Calculated properties

With r²SCAN, we obtain for Cu12Al3Si (P4/mmm) an imaginary part of the dielectric constant due to interband transitions at 0.5 eV of 56, an imaginary part of the dielectric constant due to interband transitions at 0.75 eV of 21, an imaginary part of the dielectric constant due to interband transitions at 1 eV of 10, an imaginary part of the dielectric constant due to interband transitions at 1.25 eV of 5.2, an imaginary part of the dielectric constant due to interband transitions at 1.5 eV of 4.0 and an imaginary part of the dielectric constant due to interband transitions at 2 eV of 6.4.

With r²SCAN, we obtain for Hf3Mo3As2P (#189) an imaginary part of the dielectric constant due to interband transitions at 3 eV of 23 and an imaginary part of the dielectric constant due to interband transitions at 5 eV of 11.